Calculated properties

| formula | symmetry | system | method | remark | result |
|---|---|---|---|---|---|
| Sr-terminated SrSnO3 (010) (orthorhombic perovskite structure)/Ag (111) interface | - | - | r²SCAN+rVV10 | this method failed a lab check: a work of adhesion's change between two substrates | work of separation (WoS) 0.70 J/m^2; work of adhesion Wad (at most 2γ_metal) 0.70 J/m^2; wetting angle 116 deg |
| ScAl2CON | No. 186 | - | DFT (r2SCAN) | - | magnetization M 0.00 μB per atom |
| Se | No. 20 | - | r²SCAN+rVV10 shifted to the HSE06 gap | - | calculated excess of the optical onset over the energy gap 0.18 eV; direct absorption edge (α = 10 μm⁻¹) 2.34 eV; α_direct at λ = 589 nm 0.00 per μm; η_max of an ideal 0.5 μm thick solar cell (direct transitions only) 15.4 % |
| imiterite Ag2HgS2 | - | (0 1 0) facet, 11.8 Å film | mTASK | - | surface electron affinity 3.63 eV |
| HfTi2Pt4Sb4 | No. 121 | (1 0 1) facet, terminated by half a plane of Sb, with Pt beneath, from the bulk band edges | DFT (r2SCAN) | - | surface ionization potential (IP) 4.86 eV |
| AlRhO3 | No. 194 | (10-10) facet, AlO2-terminated, with Rh2O2 beneath, from the bulk band edges | hybrid DFT (HSE06) | - | surface ionization potential (IP) 6.41 eV |
| CsHgInI6 | No. 149 | - | DFT (r2SCAN) | - | frequency of the lowest Γ-point optical mode (negative values denote imaginary frequencies) 22.77 cm-1; mean electronic dielectric constant ε∞ 3.821; n_avg (long-wavelength limit, mean over directions) 1.955 |
| Bi6GeSe10 | No. 166 | positive charge carriers (holes) | HSE06 with spin–orbit coupling | - | thermopower at 600 K for a doping level of 1e+19 cm⁻³ 257 uV/K; thermopower at 600 K for a doping level of 1e+20 cm⁻³ 189 uV/K; thermopower at 600 K for a doping level of 1e+21 cm⁻³ 79 uV/K |
| CrZrO4 | No. 1 | - | r²SCAN+U | - | ΔE_hull 78 meV per atom; theoretical density 5.16 g/cm³ |
| BaAu5Ga3 | No. 63 | - | DFT (r2SCAN) | - | mean Bader atomic volume of barium 27.1 Å^3; mean Bader atomic volume of gold 23.4 Å^3; mean Bader atomic volume of gallium 14.8 Å^3 |
| C2H3CuN4S | P21/c | - | r²SCAN+rVV10 | - | bulk modulus B0 29 GPa |
| Si (100)/cubic HfO2 (110) stack | - | - | r²SCAN+rVV10 | - | work of interfacial separation 1.70 J/m^2; shortest interatomic distance across the interface 1.66 Å; interfacial dipole shift 2.13 eV |
| LaAl | No. 63 | - | hybrid DFT (HSE06) | - | formation enthalpy -0.51 eV/atom |
| CoIrGe2 | No. 31 | -2% uniaxial strain along [010] | PET-MAD-S 1.6 (machine-learned potential) | - | frequency of the lowest Γ-point optical mode (negative values denote imaginary frequencies) 87.62 cm-1 |
| C16H13NO7Zn | No. 2 | - | hybrid DFT (HSE06) | - | calculated smallest valence-to-conduction band separation at the same k-point 3.66 eV; calculated Eg (with SOC) 3.61 eV |
| alpha-quartz GeO2 | No. 152 | nitrogen incorporated on the oxygen sublattice neighboring yttrium incorporated on the germanium sublattice | hybrid DFT (HSE06) | N_O–Y_Ge can rearrange into a lower defect; the host may rearrange around N_O–Y_Ge(+1); Y_Ge can rearrange into a lower defect | complex binding energy (N_{O}^+ + Y_{Ge}^0 -> (N_{O}–Y_{Ge})^+, positive means attraction) 2.82 eV |
| WSSe/WSe2 heterobilayer | - | - | r²SCAN+rVV10 with HSE06 band edges | - | ΔEc (WSSe relative to WSe2) 0.194 eV |
| β-PbO | Pbcm | Tl on Pb's site | r²SCAN+rVV10, against HSE06's band edges | - | deepest defect transition level, from the nearer of the VBM and CBM 0.90 eV; depth of the donor charge transition level from the CBM 2.07 eV; acceptor level position above Ev 0.90 eV; defect capture barrier Eb (classical) 0.47 eV; peak position of the acceptor luminescence band 1.24 eV |
| Na3NpO4(OH)2 | No. 43 | positive charge carriers (holes) | r²SCAN with spin–orbit coupling | The undoped crystal's own electrons and holes change the coefficient by 10 μV/K or more up to 10¹⁸ per cm³ at 900 K, and the second set's often at heavier doping and lower temperature too. Those values hang on the gap, and on giving electrons and holes the same relaxation time. r2SCAN usually makes a gap too narrow. HSE06 gives these bands a gap of 3.14 eV; The holes are so heavy that they may hop rather than move in bands, which the calculation assumes | thermopower at 900 K for a doping level of 1e+18 cm⁻³ 748 uV/K; thermopower at 900 K for a doping level of 1e+19 cm⁻³ 590 uV/K; thermopower at 900 K for a doping level of 1e+20 cm⁻³ 393 uV/K; thermopower at 900 K for a doping level of 1e+21 cm⁻³ 193 uV/K |
| Hf2Zn3In | No. 69 | - | DFT (r2SCAN) | - | mean atoms-in-molecules (AIM) charge on Hf 1.23 e; mean atoms-in-molecules (AIM) charge on Zn -0.56 e; mean atoms-in-molecules (AIM) charge on In -0.79 e |
| MnSiO3 | No. 60 | (0 0 1) facet, O-terminated, with SiO beneath, from the bulk band edges | r²SCAN+U | - | surface electron affinity 3.14 eV |
| Ca2YbRuO6 | P21/c | at 600 K | DFT (r2SCAN) | - | median mean free path of heat carriers 17 nm; median group velocity of heat-carrying phonons 3.2 km/s; median relaxation time τ of the heat carriers 3.7 ps |
| MnPdP | No. 189 | spins parallel | DFT-PBEsol | - | lattice parameter along the a axis 6.230 Å; c-axis length 3.539 Å; theoretical density 8.054 g/cm³; mean distance to the closest neighbouring atom 2.368 Å |
| ScRh4Si2 | No. 62 | (4 1 0) facet | DFT (r2SCAN) | - | workfunction 4.57 eV |